[rMS-RPBEl] tetragonal ordered W0.5Mo0.5Ni (#123): calculated band gap E_g = 0.0 eV
[GW (G₀W₀@r2SCAN)] rhombohedral Al5P2AsSb2 (#160): calculated band gap E_g = 1.0 eV
[HSE] rhombohedral YBiSc2B4O12 (#148): calculated band gap E_g = 5.5 eV
[r2SCANh] cubic ordered Mg1.875Hg0.125C (#216): calculated band gap E_g = 1.7 eV
[HSE] BaCuScSe3 (Cmcm): calculated band gap E_g = 1.5 eV
[r²SCAN] orthorhombic InY3N (#63): calculated band gap E_g = 0.0 eV
[EV93] rhombohedral AgMg2O6Br (#146), on the lattice of Mg2AgO6I: calculated band gap E_g = 0.0 eV
[HSE] SbP4O12 (C2/c): calculated band gap E_g = 1.2 eV